Calculated properties

According to r2SCAN, CaUN2 (R-3m) (remark: the crystal is unstable) has a negative of the reaction energy with ice of 4.09 eV per molecule. According to r2SCAN, U2AsP (C2/c) (remark: the crystal is unstable) has a negative of the reaction energy with ice of 2.19 eV per molecule. According to r2SCAN, UPdAs (P6_3/mmc) (remark: the crystal is unstable) has a negative of the reaction energy with ice of 2.14 eV per molecule. According to r2SCAN, zircon-type YVO4 has a negative of the reaction energy with ice of 0.00 eV per molecule. At the r2SCAN+rVV10 level, U3Sb2As3 (P2_1/m) (remark: the crystal is unstable) shows a negative of the reaction energy with ice of 2.21 eV per molecule. At the r2SCAN level, USiS (P4/nmm) (remark: the crystal is unstable) shows a negative of the reaction energy with ice of 3.82 eV per molecule. At the r2SCAN level, UTcB4 (Cmmm) shows a negative of the reaction energy with ice of 1.70 eV per molecule.